rutile MoO₂ was studied in r²SCAN+U, where its average linear CTE at 1300 K equals 5.9 ppm/K. tetragonal BaAu₂S₂ in I4₁/amd was studied in r²SCAN+rVV10, where its average linear CTE at 100 K equals 6.7 ppm/K, its average linear CTE at 200 K equals 8.7 ppm/K, its average linear CTE at room temperature equals 9.2 ppm/K, its average linear CTE at 400 K equals 9.4 ppm/K, its average linear CTE at 500 K equals 9.5 ppm/K and its average linear CTE at 700 K equals 9.6 ppm/K. rhombohedral Y₆WO₁₂ in R3̄ was studied in r2SCAN, where its average linear CTE at 100 K equals 3.8 ppm/K, its average linear CTE at 200 K equals 6.8 ppm/K, its average linear CTE at room temperature equals 8.1 ppm/K, its average linear CTE at 400 K equals 8.8 ppm/K, its average linear CTE at 500 K equals 9.2 ppm/K and its average linear CTE at 700 K equals 9.5 ppm/K. cubic La₃YO₆ in Ia3̄ was studied in r2SCAN, where its average linear CTE at 100 K equals 3.1 ppm/K, its average linear CTE at 200 K equals 6.3 ppm/K, its average linear CTE at room temperature equals 7.5 ppm/K, its average linear CTE at 400 K equals 8.0 ppm/K, its average linear CTE at 500 K equals 8.3 ppm/K and its average linear CTE at 700 K equals 8.6 ppm/K. Within r2SCAN, β-HfMo₂O₈ in C2/c is found to have an average linear CTE at 100 K of 2.7 ppm/K, an average linear CTE at 200 K of 5.0 ppm/K, an average linear CTE at room temperature of 6.2 ppm/K, an average linear CTE at 400 K of 6.8 ppm/K, an average linear CTE at 500 K of 7.2 ppm/K and an average linear CTE at 700 K of 7.5 ppm/K. In the lab, HfMo2O8 (trigonal (α), P-31c) shows a linear thermal expansion coefficient of 56.6 10⁻⁶/K (powder, along c, 298 to 973 K, X-ray diffraction). Within r2SCAN, chalcopyrite MgGeAs₂ is found to have an average linear CTE at 1000 K of 6.4 ppm/K and an average linear CTE at 1300 K of 6.4 ppm/K. Within r2SCAN, famatinite Cu3SbS4 in I-42m is found to have an average linear CTE at 100 K of 5.4 ppm/K, an average linear CTE at 200 K of 10.2 ppm/K, an average linear CTE at room temperature of 11.7 ppm/K, an average linear CTE at 400 K of 12.4 ppm/K, an average linear CTE at 500 K of 12.7 ppm/K and an average linear CTE at 700 K of 13.2 ppm/K. Within r2SCAN, sulvanite-type Cu₃TaS₄ is found to have an average linear CTE at 1000 K of 15.3 ppm/K. trigonal Ca₄Bi₂O₉ in P3̄c1 was studied in r2SCAN, where its average linear CTE at 100 K equals 3.0 ppm/K, its average linear CTE at 200 K equals 6.7 ppm/K, its average linear CTE at room temperature equals 8.4 ppm/K, its average linear CTE at 400 K equals 9.2 ppm/K, its average linear CTE at 500 K equals 9.6 ppm/K and its average linear CTE at 700 K equals 10.1 ppm/K. orthorhombic Nb₇B₆C₃ in Cmmm was studied in r2SCAN, where its average linear CTE at 200 K equals 4.4 ppm/K, its average linear CTE at room temperature equals 5.7 ppm/K, its average linear CTE at 400 K equals 6.5 ppm/K, its average linear CTE at 500 K equals 6.9 ppm/K, its average linear CTE at 700 K equals 7.4 ppm/K and its average linear CTE at 1000 K equals 7.7 ppm/K. alpha-Zn₃(BO₃)(PO₄) was studied in r2SCAN, where its average linear CTE at 100 K equals 2.8 ppm/K, its average linear CTE at 200 K equals 5.1 ppm/K, its average linear CTE at room temperature equals 6.2 ppm/K, its average linear CTE at 400 K equals 6.9 ppm/K, its average linear CTE at 500 K equals 7.3 ppm/K and its average linear CTE at 700 K equals 7.8 ppm/K. rock-salt ScS in Fm3̄m was studied in r2SCAN, where its average linear CTE at 100 K equals 7.1 ppm/K, its average linear CTE at 200 K equals 11.6 ppm/K, its average linear CTE at room temperature equals 13.1 ppm/K, its average linear CTE at 400 K equals 13.7 ppm/K, its average linear CTE at 500 K equals 14.1 ppm/K and its average linear CTE at 700 K equals 14.4 ppm/K. Within r2SCAN, cubic Mg₃₁ZnO₃₂ in Pm3̄m is found to have an average linear CTE at 1000 K of 13.9 ppm/K and an average linear CTE at 1300 K of 14.0 ppm/K. CuAu-ordered GaAlAs₂ was studied in r2SCAN, where its average linear CTE at 1000 K equals 6.3 ppm/K and its average linear CTE at 1300 K equals 6.3 ppm/K.